Simulation summary

formula & symmetry & functional & result \\
\hline
bixbyite-type Al$_2$O$_3$ & - & r2SCAN & electron Frohlich coupling 1.63; electron polaron binding 174 meV; electron polaron mass 0.54 m_e; mean longitudinal polar phonon 104 meV \\
ordered Cd$_{0.5}$Zn$_{0.5}$S & I$\bar{4}$2d & r2SCAN & electron Frohlich coupling 0.559; electron polaron binding 22 meV; electron polaron mass 0.19 m_e; hole Frohlich coupling 1.21; hole polaron binding 47 meV; mean longitudinal polar phonon 38 meV \\
HgNd$_2$O$_4$ & C2/m & r2SCAN & electron Frohlich coupling 2.54; electron polaron binding 153 meV; electron polaron mass 2.0 m_e; mean longitudinal polar phonon 58 meV \\
K3NaSn3Se8 & P4/nbm & r2SCAN+rVV10 and r2SCAN & electron Frohlich coupling 1.23; electron polaron binding 26 meV; electron polaron mass 0.49 m_e; mean longitudinal polar phonon 21 meV \\
MgGe$_2$O$_5$ & P$\bar{1}$ & r2SCAN & electron Frohlich coupling 1.60; electron polaron binding 122 meV; electron polaron mass 0.46 m_e; hole Frohlich coupling 5.24; hole polaron binding 423 meV; mean longitudinal polar phonon 74 meV \\
TmNiSb & F-43m & r2SCAN & electron Frohlich coupling 0.212; electron polaron binding 5.1 meV; hole Frohlich coupling 0.126; hole polaron binding 3.1 meV; hole polaron mass 0.32 m_e; mean longitudinal polar phonon 24 meV \\
PdSe & P4$_2$/mbc & r2SCAN & electron Frohlich coupling 0.066; electron polaron binding 1.0 meV; electron polaron mass 0.36 m_e; hole Frohlich coupling 0.117; hole polaron binding 1.8 meV; hole polaron mass 1.2 m_e \\
C$_5$H$_5$Cs & Pnma & r2SCAN+rVV10 and r2SCAN & electron Frohlich coupling 3.54; electron polaron binding 79 meV; electron polaron mass 3.6 m_e; mean longitudinal polar phonon 22 meV \\
hexagonal InTbO$_3$ & P6$_3$cm & r2SCAN & electron Frohlich coupling 1.50; electron polaron binding 98 meV; electron polaron mass 0.51 m_e; mean longitudinal polar phonon 64 meV \\
Bi$_2$Ca$_4$O & I4/mmm & r2SCAN+rVV10 and r2SCAN & electron Frohlich coupling 0.963; electron polaron binding 24 meV; electron polaron mass 0.28 m_e; hole Frohlich coupling 0.997; hole polaron binding 25 meV; hole polaron mass 0.34 m_e \\
monoclinic Cu$_2$GeS$_3$ & - & r2SCAN & electron Frohlich coupling 0.104; electron polaron binding 3.9 meV; electron polaron mass 0.14 m_e; hole Frohlich coupling 0.233; hole polaron binding 8.8 meV; mean longitudinal polar phonon 37 meV \\
AgCsBr$_2$ & Cmcm & r2SCAN+rVV10 and r2SCAN & electron Frohlich coupling 2.83; electron polaron binding 40 meV; electron polaron mass 0.58 m_e; hole Frohlich coupling 6.86; mean longitudinal polar phonon 14 meV \\
InAuS$_2$ & R$\bar{3}$m & r2SCAN & electron Frohlich coupling 0.616; electron polaron binding 16 meV; electron polaron mass 0.24 m_e; hole Frohlich coupling 1.19; hole polaron binding 31 meV; hole polaron mass 0.82 m_e \\
PbAlO$_2$H$_2$F$_3$ & P$\bar{1}$ & r2SCAN+rVV10 and r2SCAN & electron Frohlich coupling 4.68; electron polaron binding 230 meV; electron polaron mass 3.4 m_e; hole Frohlich coupling 9.97; mean longitudinal polar phonon 46 meV \\
AlCsF$_4$ & P$\bar{6}$2m & r2SCAN & electron Frohlich coupling 4.87; electron polaron binding 198 meV; electron polaron mass 2.1 m_e; mean longitudinal polar phonon 38 meV \\
BiAgBa$_3$O$_6$ & R$\bar{3}$c & r2SCAN & electron Frohlich coupling 2.13; electron polaron binding 101 meV; electron polaron mass 0.74 m_e; hole Frohlich coupling 6.35; mean longitudinal polar phonon 46 meV \\